Simulation summary

crystal, space group, case, theory, remark, result
orthorhombic LaS2, -, "S-site F, 4c position, (x, y, z) = (0.1, 0.25, 0.66), growth chemical potentials minimizing the defect's E_form", r2SCAN with HSE06 band edges, -, "formation energy (charge +1, Fermi level at VBM) 0.57 eV; formation energy (charge 0, Fermi level at VBM) 1.61 eV; formation energy (charge -1, Fermi level at VBM) 2.37 eV"
HgNO2, "P21/c, no. 14", at 1.5 GPa, r2SCAN+D3(BJ), -, distance from O to its farthest first-shell neighbor 1.266 Å; volumetric change -6.904 %
SrIn2NpCl8, P2/m, -, HSE06, -, calculated spin-resolved band gap (one channel) 3.56 eV
CuLuSe2, "P2/m, no. 10", -, r2SCAN, -, optical dielectric constant calculated with r2SCAN 8.44
NiIrPt4Al8, P2/m, -, PET-OMat-S (machine-learned potential), -, volume 15.3 Å³ per atom
CoMgF4, "I-42m, no. 121", -, r2SCAN+U, -, electron DOS effective mass 36 m_e; CB effective density of states at 300 K 5.3e+21 cm^-3; energy difference from the first conduction band to the next with the same spin 0.44 eV; m_h 25 m_e; valence-band density-of-states effective mass 20 m_e; VB effective density of states at 300 K 2.2e+21 cm^-3
Mn3P4O14, "P-1, no. 2", -, r2SCAN+U, -, hull distance 60 meV per atom; theoretical density 3.10 g/cm^3
Ga2Cu4Y2Ca, "C2/m, no. 12", -, r2SCAN, -, enthalpy of formation -0.37 eV atom⁻¹
"amorphous Al2O3-SiO2-Y2O3 (38.7 mol% SiO2 and 8.1 mol% Y2O3, balance Al2O3)", -, -, r2SCAN+rVV10, a learned potential made the glass, density (d) 3.109 g/cm^3; Young's modulus of elasticity 109.520 GPa; mean cationic coordination number ⟨CN⟩ 4.520; average bond distance 1.836 Å; energy of formation -3.200 eV atom⁻¹
BiCeOS2, "P4/nmm, no. 129", temperature: 300 K, r2SCAN+rVV10, -, median phonon MFP for thermal transport 4.1 nm; median phonon group velocity (heat-carrying modes) 2.4 km/s; median phonon scattering time for heat-carrying modes 1.7 ps
Bi3In2Sr2, "C2/m, no. 12", -, r2SCAN+rVV10, -, 4d-projected local density of states at the Fermi level per eV per strontium atom 0.11; 5s-projected local density of states at the Fermi level per eV per indium atom 0.11; 5p-projected local density of states at the Fermi level per eV per indium atom 0.095; 6s-projected local density of states at the Fermi level per eV per bismuth atom 0.019; 6p-projected local density of states at the Fermi level per eV per bismuth atom 0.19
HgCu3O4, "P-1, no. 2", -, r2SCAN+U, -, enthalpy of formation -0.67 eV atom⁻¹
Cu2ZnSnS4, Pmn21, "S vacancy, site 4b at 0.24 0.16 0.36, in the growth that favours it most", r2SCAN with HSE06 band edges, further charges may be stable, E_form (E_F at midgap) 1.12 eV
MnRuIr2, I4/mmm, -, r2SCAN, -, average QTAIM atomic volume of Mn 9.2 Å^3; average QTAIM atomic volume of Ru 13.7 Å^3; average QTAIM atomic volume of Ir 16.1 Å^3
ScCuZn, P-62m, -, r2SCAN, -, 3d-projected local density of states at the Fermi level per eV per scandium atom 1.08; 3d-projected local density of states at the Fermi level per eV per copper atom 0.087; 3d-projected local density of states at the Fermi level per eV per zinc atom 0.010
Ca3Ge2P4, "P21/c, no. 14", -, r2SCAN, -, electron DOS effective mass 1.2 m_e; CB effective density of states at 300 K 3.5e+19 cm^-3; energy separation to the next conduction band 0.00 eV; m_h 0.68 m_e; valence-band density-of-states effective mass 0.73 m_e; VB effective density of states at 300 K 1.6e+19 cm^-3
Al4AuPtBa2, "Amm2, no. 38", -, PBEsol, -, softest optical mode frequency at q = 0 (negative if unstable) 60.26 cm-1
Ba4GaBi8, Pmm2, -, r2SCAN+rVV10, -, 5d-projected local density of states at the Fermi level per eV per barium atom 0.22; 4s-projected local density of states at the Fermi level per eV per gallium atom 0.15; 4p-projected local density of states at the Fermi level per eV per gallium atom 0.18; 6s-projected local density of states at the Fermi level per eV per bismuth atom 0.028; 6p-projected local density of states at the Fermi level per eV per bismuth atom 0.42
PtNiSi2, "P4mm, no. 99", -, r2SCAN, -, density of states at the Fermi level 0.24 per eV per atom
Ba2YC2O6F3, "Pbcn, no. 60", Y-site Zr, r2SCAN with HSE06 band edges, -, "ZPL energy for hole capture by the 0 charge state 5.31 eV; lattice reorganization energy λ (h⁺ capture, initial q = 0) 1.49 eV; avg. phonon energy (h⁺ capture at q = 0) 63 meV; S (Huang–Rhys, lower bound) for h⁺ capture at q = 0 23.5; classical energy barrier for hole capture by multiphonon emission at charge 0 2.45 eV; photoluminescence peak energy for radiative recombination of a valence-band hole with the defect in charge state 0 3.82 eV"
(10-10) AlNb3C2 surface, "P63/mmc, no. 194", "0.5 Al (out of NbAl) termination above Nb (out of NbC), C (out of NbC), NbAl0.5 (out of NbAl) and NbC", r2SCAN, -, surface energy per unit area 2.15 J/m2
ZnCuZr2, "Fm-3m, no. 225", -, r2SCAN, -, volume 17.9 Å³ per atom
largely disordered PbTi on amorphous HfO2 with 2 O/nm² between them, -, -, r2SCAN, a learned potential made the glass; this method failed its lab check, metal gate effective work function 3.734 eV
spinel Ge3N4, -, +1.5% [111] uniaxial strain, PBEsol+D3(BJ), -, volume 9.9 Å³ per atom